When ordered Mg0.4Cd0.4Hg0.2Te in R3m is calculated with DFT (LDA), the unit-cell volume (hexagonal axes, 30 atoms) is 988.9 Å³. When Dy3Co6Ge5 in Immm is calculated with DFT-r2SCAN, the cell volume V is 438.5 Å³ and the number of atoms in the cell is 28. We ran optB88-vdW on 3R-MoS2 in R3m and found that its unit cell volume (hexagonal axes, 9 atoms) is 166.0 Å³. We ran r2SCAN+rVV10 on Ta2NiSe5 in Cmcm and found that its unit cell volume (Z = 4) is 708.2 Å³ and its volume per atom is 22.13 Å³.